First-principles data

| crystal | symmetry | method | calculated onset–gap separation (E_onset − E_gap) [eV] | absorption threshold for vertical transitions at α = 10 μm⁻¹ [eV] | coefficient of direct absorption for 589 nm light [per μm] | maximum theoretical PV efficiency for a 0.5-micrometer-thick absorber (direct absorption only) [%] |
|---|---|---|---|---|---|---|
| LiCaBi | Pnma | r2SCAN shifted to the HSE06 gap+SOC | 0.65 | 1.80 | 19 | 10.4 |